Simulation summary

1. OsSr4O6Cl in P4/mmm: r2SCAN+rVV10 maximum atomic magnetic moment μ_max 1.29 Bohr magnetons, magnetization 0.00 T, energy gain of the FM state over the most stable alternative spin configuration -38.1 meV per magnetic atom
2. KAsTeO6 in P312: r2SCANh formation energy -1.40 eV atom⁻¹